Q: What does MACE-MPA-0 (machine-learned potential) give for PbSr4Te5 (#87)?
A: The unit cell volume (Z = 2) is 747.5 Å³.

Q: What does optB86b-vdW give for In3Ti (#139)?
A: The unit cell volume (Z = 2) is 168.2 Å³.

Task: estimate the r²SCAN result for La5ScMg2 (I4/mmm).
Answer: unit cell volume 524.5 Å³ and number of formula units Z 2

Task: estimate the HSEsol result for In8Sc7Se16Ti (#12).
Answer: unit cell volume (Z = 2) 1566 Å³

Task: estimate the GFN1-xTB (tight binding) result for Al7PAs6 (R3m).
Answer: unit cell volume (hexagonal axes) 907.9 Å³, number of atoms in the cell 42 and volume per atom 21.62 Å³

Q: What does r²SCAN give for AgGa2SbSe2 (#119)?
A: The unit cell volume (12 atoms) is 317.2 Å³.

Q: What does r²SCAN give for Li31Mg8Mn7N28 (#1)?
A: The unit cell volume (74 atoms) is 737.0 Å³.

Task: estimate the r²SCAN result for TlPS3 (Immm).
Answer: unit cell volume (Z = 4) 509.8 Å³

Task: estimate the r²SCAN result for Hf16O48OsZn15 (#1).
Answer: unit cell volume (Z = 1) 924.0 Å³

Q: What does r²SCAN give for O2Pd (#58)?
A: The unit cell volume (6 atoms) is 62.70 Å³.

Q: What does PET-OMat-S (machine-learned potential) give for VZn7 (Fm-3m)?
A: The unit cell volume (Z = 4) is 468.0 Å³ and the volume per atom is 14.63 Å³.

Task: estimate the r²SCAN result for NiCuAl (I4mm).
Answer: unit cell volume 70.51 Å³ and number of formula units Z 2